Computed values

Formula & Symmetry & Case & Theory & Result \\
\hline
YRhNiB2C & I-4m2 & - & DFT (PBEsol) & resistivity times mean free path, ρλ (in the basal plane) 22.21 10⁻¹⁶ Ω m²; resistivity times mean free path, ρλ (along c) 17.56 10⁻¹⁶ Ω m²; Poisson's ratio (Hill average) 0.328; longitudinal speed of sound in a polycrystal 6.820 km/s; transverse speed of sound in a polycrystal 3.447 km/s; elastic Debye temperature 513.2 K \\
TiZr2 & I4/mmm & - & r2SCAN meta-GGA & resistivity times mean free path, ρλ (in the basal plane) 9.983 10⁻¹⁶ Ω m²; resistivity times mean free path, ρλ (along c) 7.947 10⁻¹⁶ Ω m² \\
TaPdS2 & P-6m2 & lattice parameters set to VPdS2 values & DFT (PBEsol) & resistivity times mean free path, ρλ (in the basal plane) 15.38 10⁻¹⁶ Ω m²; resistivity times mean free path, ρλ (along c) 17.42 10⁻¹⁶ Ω m² \\
Cu2SnSb & R3m & - & r2SCAN meta-GGA & resistivity times mean free path, ρλ (in the basal plane) 10.14 10⁻¹⁶ Ω m²; resistivity times mean free path, ρλ (along c) 8.494 10⁻¹⁶ Ω m² \\
SiP & I4mm & - & DFT-LDA & resistivity times mean free path, ρλ (in the basal plane) 7.368 10⁻¹⁶ Ω m²; resistivity times mean free path, ρλ (along c) 52.27 10⁻¹⁶ Ω m² \\